## W2S3Se (P2/m)
r²SCAN+D3(BJ) results
incompressibility: 60 GPa

## NbRh<sub>5</sub> (Cmmm)
HSE06 hybrid DFT results
elastic Debye temperature θ<sub>D</sub>: 499.8 K

## Ca<sub>2</sub>In<sub>3</sub>Pt (P6<sub>3</sub>/mmc)
r2SCAN meta-GGA results
theoretical bandgap energy: 0.00 eV

## In<sub>3</sub>IrMg<sub>3</sub> (P6<sub>3</sub>/mmc)
r2SCAN meta-GGA results
interband imaginary permittivity ε″ at 0.5 eV: 61
interband imaginary permittivity ε″ at 0.75 eV: 49
interband imaginary permittivity ε″ at 1 eV: 41
interband imaginary permittivity ε″ at 1.25 eV: 37
interband imaginary permittivity ε″ at 1.5 eV: 32
interband imaginary permittivity ε″ at 2 eV: 25

## F<sub>6</sub>FeLiMn (P321), (10-10) slab, top layer a half-occupied layer of F, then a half-occupied layer of F and F, from the bulk band edges
HSE06 hybrid DFT results
surface electron affinity: 5.13 eV

## AlAs<sub>3</sub>Ga<sub>3</sub>N (Pmm2)
evGW@r²SCAN results
theoretical smallest valence-to-conduction band gap at the same k-point: 0.917 eV

## As<sub>2</sub>BaGa<sub>2</sub> (P2<sub>1</sub>/c), arsenic monovacancy, Wyckoff site 4e at 0.29, 0.11, 0.97, growth conditions giving the lowest defect formation energy
r²SCAN+rVV10 with HSE06 band edges results
charge-state -1 formation energy (E<sub>F</sub> at the VB maximum): 2.57 eV
charge-state -2 formation energy (E<sub>F</sub> at the VB maximum): 4.04 eV
charge-state -3 formation energy (E<sub>F</sub> at the VB maximum): 5.42 eV

## CoGaLaN (P4/nmm)
r2SCAN meta-GGA results
La 5d contribution to N(E<sub>F</sub>) in states per eV per La atom: 0.22
La 4f contribution to N(E<sub>F</sub>) in states per eV per La atom: 0.039
Co 3d contribution to N(E<sub>F</sub>) in states per eV per Co atom: 0.87
Ga 4s contribution to N(E<sub>F</sub>) in states per eV per Ga atom: 0.019
Ga 4p contribution to N(E<sub>F</sub>) in states per eV per Ga atom: 0.16
N 2p contribution to N(E<sub>F</sub>) in states per eV per N atom: 0.13

## CsCu<sub>2</sub>H<sub>3</sub> (Cmcm)
r2SCAN meta-GGA results
m<sub>e</sub>*: 0.55 m₀

## C2/m As2Te3(001) on R-3m RbSmO2(0001)
r²SCAN+rVV10 with HSE06 band edges results
remark: 4f levels left out
E<sub>v</sub>(As<sub>2</sub>Te<sub>3</sub>) - E<sub>v</sub>(RbSmO<sub>2</sub>): 0.29 eV
E<sub>c</sub>(As<sub>2</sub>Te<sub>3</sub>) - E<sub>c</sub>(RbSmO<sub>2</sub>): -3.93 eV

## In<sub>3</sub>Y<sub>2</sub>Zn<sub>2</sub> (Cmcm)
r2SCAN meta-GGA results
ε′(633 nm): 3.1
Im(ε) at 633 nm: 29

## LuScAl2O6 (R3)
r2SCAN meta-GGA results
static ε<sub>r</sub>: 15.2

## alumina(0001) [R-3c] deposited on gallium selenide (0001) [P6<sub>3</sub>/mmc]
r²SCAN+rVV10 with HSE06 band edges results
E<sub>v</sub>(Al<sub>2</sub>O<sub>3</sub>) - E<sub>v</sub>(GaSe): -2.32 eV
E<sub>c</sub>(Al<sub>2</sub>O<sub>3</sub>) - E<sub>c</sub>(GaSe): 4.08 eV

## SiCN:H glass (60 at.% Si, 10 at.% C, 11 at.% N and 19 at.% H, mass density 2.290 g cm⁻³)
r²SCAN+rVV10 results
remark: a learned potential made the glass; the alloy has partly unmixed
specific heat capacity in the harmonic approximation at 500 K: 0.987 J/g·K
specific heat capacity in the harmonic approximation at 600 K: 1.04 J/g·K

## GaPSr (Pnma)
HSE06 hybrid DFT results
mass density: 4.30 g/cm3
energy above the convex hull of competing phases: 16 meV/atom

## MgNi2As2 (I4/mmm), (105) surface, no spin
r2SCAN meta-GGA results
WF: 4.23 eV